Computed values

Task: estimate the r2SCAN result for a silver-for-copper substitution (site 2 of 3) in TiCuAl (Amm2, #38) (1-in-12 replacement).
Answer: ΔE_sub 0.76 eV